{"compound": "trigonal Ge2As2Te5(0001) on a rhombohedral KPrTe2(0001) substrate", "method": "r²SCAN+rVV10", "ideal work of separation (W_sep) [J m-2]": 0.22, "shortest interatomic distance across the interface [Å]": 3.35, "interface dipole Δ [eV]": 1.71}
{"compound": "As18Ge23Se41Te18 glass", "method": "r²SCAN+rVV10", "remark": "a learned potential made the glass; its conductivities tend to be high", "Cahill-Watson-Pohl minimum thermal conductivity at T = 300 K [W/mK]": 0.27, "Cahill minimum lattice thermal conductivity κ_min at high temperature [W/mK]": 0.27, "longitudinal sound velocity [km s⁻¹]": 2.29, "transverse sound velocity [km s⁻¹]": 1.25}
{"compound": "ordered In0.75Ga0.25Te", "space_group": "P6_3/mmc, hexagonal", "method": "r²SCAN+rVV10", "ρ_calc [g/cm3]": 5.62, "cohesive energy [eV/atom]": 3.05}
{"compound": "intermetallic CrRu4Al3", "space_group": "P4/mmm, tetragonal", "method": "r²SCAN", "magnetization M [μ_B/atom]": 0.00}
{"compound": "Ba5Si", "space_group": "C2/m", "method": "r²SCAN", "average volume per atom [A^3/atom]": 54.9}
{"compound": "SbBO3", "space_group": "C2/c, monoclinic", "method": "r²SCAN+rVV10 shifted to the HSE06 gap", "photon energy at which the direct absorption coefficient reaches 1 μm⁻¹ [eV]": 4.78, "computed absorption threshold measured from the band-gap energy [eV]": 0.02, "photon energy at which the direct absorption coefficient reaches 10 μm⁻¹ [eV]": 4.89, "direct-transition absorption coefficient α(589 nm) [per μm]": 0.00, "ideal solar cell efficiency η (thickness L = 0.5 μm, direct absorption) [%]": 0.0}
{"compound": "Nb11O14(AsO4)9", "space_group": "P-4", "method": "r²SCAN", "formation enthalpy [eV/atom]": -2.18}
{"compound": "intermetallic Ti4IrZn3", "space_group": "P4/mmm, tetragonal", "method": "r²SCAN", "Bader volume averaged over Ti sites [Å^3]": 10.9, "Bader volume averaged over Ir sites [Å^3]": 25.4, "Bader volume averaged over Zn sites [Å^3]": 17.4}
{"compound": "Ba2GeO4", "space_group": "I4/mmm, tetragonal", "method": "r²SCAN", "remark": "doubtful: two programs disagree under PBEsol", "optical constant k at λ = 193 nm": 0.501}
{"compound": "LiFeAs2O7", "space_group": "C2, monoclinic", "method": "r²SCAN+U", "energy separation to the next valence band of the same spin [eV]": 0.02}
{"compound": "HfTa4Nb", "space_group": "P-3m1", "method": "r²SCAN", "Bader volume averaged over Hf sites [Å^3]": 15.4, "Bader volume averaged over Ta sites [Å^3]": 19.6, "Bader volume averaged over Nb sites [Å^3]": 17.8}
{"compound": "B33 ZrPd", "method": "GGA-PBEsol", "average volume per atom [A^3/atom]": 18.5}
{"compound": "Ba4Sn11NbO16", "space_group": "Pm", "method": "r²SCAN", "largest site-resolved magnetic moment [μ_B]": 0.25, "magnetisation μ0M [T]": 0.00, "magnetic energy difference ΔE = E_other − EFM (lowest-energy other order) [meV per magnetic atom]": -5}
{"compound": "CdBeS2", "space_group": "I-42d", "system": "Li on Be's site", "method": "the study of a defect (r²SCAN+rVV10, against HSE06's band edges, with one trapped carrier's self-interaction removed)", "formation energy of the defect with the Fermi level at mid-gap, under growth conditions that favour it [eV]": 0.10}
{"compound": "C8H8K2O8Zn", "space_group": "C2/c, monoclinic", "method": "r²SCAN+rVV10", "mean on-site interatomic force constant (IFC) for K [N/m]": 43, "mean on-site interatomic force constant (IFC) for Zn [N/m]": 194, "mean on-site interatomic force constant (IFC) for H [N/m]": 222, "mean on-site interatomic force constant (IFC) for C [N/m]": 841, "mean on-site interatomic force constant (IFC) for O [N/m]": 417}
{"compound": "forsterite (Mg2SiO4)", "space_group": "Pnma, orthorhombic", "system": "Al replacing Mg (AlMg), site 4c at 0.22 0.25 0.49", "method": "HSE06", "charge-state transition level (1+/0) referenced to the VBM [eV]": 6.58, "charge-state transition level (1+/0) under the CBM [eV]": 0.12}
{"compound": "Mg2ZrO4", "space_group": "C2/m", "system": "at 600 K", "method": "r²SCAN", "wavenumber below which vibrational modes carry 50% of the heat current [cm⁻¹]": 74, "wavenumber below which vibrational modes carry 90% of the heat current [cm⁻¹]": 323}
{"compound": "intermetallic LaY3Ru", "space_group": "Cm, monoclinic", "method": "r²SCAN", "11 component of the elastic stiffness tensor in Voigt notation [GPa]": 59.9, "12 component of the elastic stiffness tensor in Voigt notation [GPa]": 30.3, "13 component of the elastic stiffness tensor in Voigt notation [GPa]": 24.0, "22 component of the elastic stiffness tensor in Voigt notation [GPa]": 81.1, "23 component of the elastic stiffness tensor in Voigt notation [GPa]": 46.5, "33 component of the elastic stiffness tensor in Voigt notation [GPa]": 49.6}
{"compound": "HfZr6Rh2", "space_group": "C2/m", "method": "r²SCAN", "46 component of the elastic stiffness tensor in Voigt notation [GPa]": -6.6}
{"compound": "intermetallic V3Fe", "space_group": "P4/mmm, tetragonal", "method": "r²SCAN", "mean Bader charge on vanadium atoms [e]": 0.30, "mean Bader charge on iron atoms [e]": -0.91}
{"compound": "lanthanum nickel iridium antimonide (La2Ni3IrSb4)", "space_group": "P-4m2, tetragonal", "method": "r²SCAN", "absorption cross section per particle volume (C_abs/V) for a small sphere immersed in water, 400 to 700 nm [μm²/μm³]": 17, "absorption cross section per particle volume (C_abs/V) for a small sphere immersed in water, 700 to 1350 nm [μm²/μm³]": 6.5}
{"compound": "lanthanum yttrium neptunium oxide (La2YNpO8)", "space_group": "P2/m, monoclinic", "method": "r²SCAN", "E above hull [meV atom⁻¹]": 76, "cohesive energy [eV/atom]": 6.65, "ρ_calc [g/cm3]": 7.25, "SOC-corrected formation energy [eV/atom]": -3.424}
{"compound": "Ga3AlSbAs3", "space_group": "P3m1, trigonal", "method": "PET-OMat-S (machine-learned potential)", "remark": "without LO-TO splitting", "maximum zone-center phonon frequency (no LO-TO splitting) [cm⁻¹]": 340}
{"compound": "barium gallium oxide (BaGa2O4)", "space_group": "C2, monoclinic", "method": "GGA-PBEsol", "average electron effective mass [mₑ]": 0.36}
{"compound": "ordered Sn0.5Si0.5C3", "space_group": "Amm2, orthorhombic", "system": "-2% uniaxial strain along [010]", "method": "rev-vdW-DF2", "remark": "doubtful: the cells may differ in a second way, such as a distortion that only some of them made, so their differences needn't come from the stated change", "refractive index n (λ = 193 nm)": 1.220, "optical constant k at λ = 193 nm": 1.024}
{"compound": "RhBrCl2", "space_group": "C2/m, monoclinic", "method": "r²SCAN", "r2SCAN-calculated gap in the absence of spin-orbit effects [eV]": 1.54}
{"compound": "cesium gold selenide (CsAuSe3)", "space_group": "C2/c, monoclinic", "method": "HSE06 + SOC", "intrinsic Seebeck coefficient at 900 K [μV/K]": -320}
{"compound": "AlTe", "space_group": "R3m", "system": "at 2 GPa", "method": "r²SCAN+D3(BJ)", "min. optical phonon freq. at Γ (imag. as negative) [cm⁻¹]": 52.38, "isotropic average of the lattice thermal conductivity tensor at 300 K [W/mK]": 14.40, "κph(300 K) perpendicular to the c axis [W/mK]": 19.90, "mean κ_lat of the monoisotopic crystal at T = 300 K [W/mK]": 16.09}
{"compound": "TaCo3Ru4", "space_group": "P-6m2", "method": "r²SCAN", "largest site-resolved magnetic moment [μ_B]": 1.62, "magnetisation μ0M [T]": 0.00, "abs(P(EF)) [%]": 0.00, "magnetic energy difference ΔE = E_other − EFM (lowest-energy other order) [meV per magnetic atom]": -80}
{"compound": "strontium platinum oxide (Sr2Pt3O9)", "space_group": "I23, cubic", "system": "at 600 K", "method": "r²SCAN", "50% thermal conductivity accumulation frequency at 100 nm grain size [cm⁻¹]": 46, "90% thermal conductivity accumulation frequency at 100 nm grain size [cm⁻¹]": 149}
{"compound": "intermetallic Ta4BeAl", "space_group": "P4/mcc, tetragonal", "method": "r²SCAN", "ρ_calc [g/cm3]": 13.22, "energy relative to the most stable decomposition products [meV atom⁻¹]": 1, "cohesive energy [eV/atom]": 6.78, "density of states at the Fermi level [per eV per atom]": 0.47}
{"compound": "lithium tantalum oxide (Li2TaO3)", "space_group": "C2/m, monoclinic", "method": "r²SCAN", "vibrational contribution to the free energy at 50 K [meV atom⁻¹]": 66, "vibrational contribution to the free energy at 100 K [meV atom⁻¹]": 65, "vibrational contribution to the free energy at 200 K [meV atom⁻¹]": 57, "vibrational contribution to the free energy at 298 K [meV atom⁻¹]": 42, "vibrational contribution to the free energy at 600 K [meV atom⁻¹]": -41, "vibrational contribution to the free energy at 1000 K [meV atom⁻¹]": -206}